PBEsol+DMFT run on Mn2AlSi, (100) film, about 8 Å thick (on the ordered crystal's own axes), with Zn for the outermost Al finished: max. long-lived d moment (PM state) = 2.707 μ_B, largest instantaneous d-shell moment m_inst = 3.041 μ_B
PBEsol+DMFT run on Ti6Al2O (P-3m1) finished: max. long-lived d moment (PM state) = 0.211 μ_B, largest instantaneous d-shell moment m_inst = 1.650 μ_B, quasiparticle mass enhancement = 1.287
PBEsol+DMFT run on HfTi7C4N4 (R3m), Fe-on-Ti substitution (Fe_Ti) (site 4 of 7), Fe doping level: 14.3% finished: max. long-lived d moment (PM state) = 0.735 μ_B, largest instantaneous d-shell moment m_inst = 1.764 μ_B
PBEsol+DMFT run on CrB-type manganese monoboride, Ti-on-Mn substitution (Ti_Mn), 1-in-12 replacement finished: max. long-lived d moment (PM state) = 1.383 μ_B, largest instantaneous d-shell moment m_inst = 2.296 μ_B
PBEsol+DMFT run on ZrTi2N3 (I4/mmm), under uniaxial strain of -2.25% in the [110] direction, other dimensions fixed finished: max. long-lived d moment (PM state) = 0.092 μ_B, largest instantaneous d-shell moment m_inst = 1.440 μ_B, quasiparticle mass enhancement = 1.173
PBEsol+DMFT run on CuSnZn2O4 (Imm2), external pressure of 2 GPa finished: max. long-lived d moment (PM state) = 0.847 μ_B, largest instantaneous d-shell moment m_inst = 0.944 μ_B
PBEsol+DMFT run on TaRh (P4/nmm) finished: max. long-lived d moment (PM state) = 0.085 μ_B, largest instantaneous d-shell moment m_inst = 1.244 μ_B, quasiparticle mass enhancement = 1.071
PBEsol+DMFT run on vanadium disulfide (R3m) finished: max. long-lived d moment (PM state) = 0.443 μ_B, largest instantaneous d-shell moment m_inst = 1.822 μ_B, quasiparticle mass enhancement = 1.400
PBEsol+DMFT run on D019 Fe3Ge (P63/mmc), +1.2% uniaxial strain along [0001] finished: max. long-lived d moment (PM state) = 1.390 μ_B, largest instantaneous d-shell moment m_inst = 2.147 μ_B, quasiparticle mass enhancement = 3.478
PBEsol+DMFT run on Nb2Co3Sn2 (R3m) finished: max. long-lived d moment (PM state) = 0.929 μ_B, largest instantaneous d-shell moment m_inst = 1.752 μ_B, quasiparticle mass enhancement = 2.185
PBEsol+DMFT run on tetramanganese nitride (Pm-3m) finished: max. long-lived d moment (PM state) = 3.007 μ_B, largest instantaneous d-shell moment m_inst = 3.361 μ_B
PBEsol+DMFT run on MoCo3NiSi7 (Pmm2) finished: max. long-lived d moment (PM state) = 0.104 μ_B, largest instantaneous d-shell moment m_inst = 1.752 μ_B, quasiparticle mass enhancement = 1.118
PBEsol+DMFT run on MnRu2Bi (Fm-3m), using the MnRu2Sb cell parameters finished: max. long-lived d moment (PM state) = 3.673 μ_B, largest instantaneous d-shell moment m_inst = 3.810 μ_B
PBEsol+DMFT run on ScRh3Si7 (R-3c) finished: max. long-lived d moment (PM state) = 0.028 μ_B, largest instantaneous d-shell moment m_inst = 1.150 μ_B
PBEsol+DMFT run on HfVSeTe3 (Pm) finished: max. long-lived d moment (PM state) = 1.526 μ_B, largest instantaneous d-shell moment m_inst = 2.293 μ_B, quasiparticle mass enhancement = 2.740
PBEsol+DMFT run on BaPd2Sb2, (100) slab, roughly 7 Å in thickness, outermost Pd sites occupied by Pt finished: max. long-lived d moment (PM state) = 0.018 μ_B, largest instantaneous d-shell moment m_inst = 0.686 μ_B, quasiparticle mass enhancement = 1.004